Simulation summary

DFT-r2SCAN run on Sr2CaPd9 (space group R-3m) finished: ε2^inter(3 eV) = 9.5, ε2^inter(5 eV) = 5.1
DFT-r2SCAN run on LaCoGeSi2 (space group I4mm) finished: ε2^inter(0.5 eV) = 49, ε2^inter(0.75 eV) = 35, ε2^inter(1 eV) = 19, ε2^inter(1.25 eV) = 32, ε2^inter(1.5 eV) = 33, ε2^inter(2 eV) = 25
DFT-r2SCAN run on MoCo2Zn (space group Fm-3m) finished: ε2^inter(3 eV) = 26, ε2^inter(5 eV) = 6.7
DFT-r2SCAN run on TiTaMoGa (space group P4mm) finished: ε2^inter(0.5 eV) = 36, ε2^inter(0.75 eV) = 41, ε2^inter(1 eV) = 39, ε2^inter(1.25 eV) = 33, ε2^inter(1.5 eV) = 31, ε2^inter(2 eV) = 29
DFT-r2SCAN run on BaMg3 (space group Cmcm) finished: ε2^inter(3 eV) = 4.1, ε2^inter(5 eV) = 1.7
DFT-r2SCAN run on SrPdZn2Al (space group Imm2, orthorhombic) finished: ε2^inter(3 eV) = 4.3, ε2^inter(5 eV) = 4.0
DFT-r2SCAN run on Ca3MgSn12 (space group P4/mmm, tetragonal) finished: ε2^inter(0.5 eV) = 233, ε2^inter(0.75 eV) = 166, ε2^inter(1 eV) = 79, ε2^inter(1.25 eV) = 53, ε2^inter(1.5 eV) = 38, ε2^inter(2 eV) = 18
r2SCAN+rVV10 run on Eu4Bi2O (space group I4/mmm, tetragonal) finished: ε2^inter(0.5 eV) = 16, ε2^inter(0.75 eV) = 15, ε2^inter(1 eV) = 11, ε2^inter(1.25 eV) = 5.9, ε2^inter(1.5 eV) = 5.9, ε2^inter(2 eV) = 5.8